First-principles data

Crystal	Symmetry	Theory	Result
Cd2SSe	P3m1	r²SCAN+D4	volume of the conventional unit cell 107.4 Å³; number of formula units Z 1
GaAlN2	Pmn21	PET-OMAD-S (machine-learned potential)	volume of the conventional unit cell 87.39 Å³; number of atoms in the cell 8; volume per atom 10.92 Å³